[DFT (LDA)] Co2Au2CuSb (#187) (remark: another spin order may be lower): net magnetic moment = 1.74 μB per formula unit
[DFT-r2SCAN] ThRu4Sb2As10 (C2/m): magnetic moment per formula unit = 0.00 μB
[DFT-r2SCAN] Zn(OH)F (#31): magnetic moment = 0.00 μB/formula unit
[r²SCAN+rVV10] HgPu(SO4)2 (#12): total spin moment = 4.00 μB per formula unit
[DFT-r2SCAN] Pd2Be3Si (P63/mmc): total spin moment = 0.00 μB/formula unit
[DFT-r2SCAN] Sc3O4F (#36): net moment per formula unit = 0.00 μB
[r²SCAN+U] BeFe2(TeO3)4 (I-42d): total spin moment per formula unit = 0.00 μB
[DFT-r2SCAN] Sr2CrAs2O9 (#11) (remark: another spin order may be lower): total spin moment = 1.99 μB per formula unit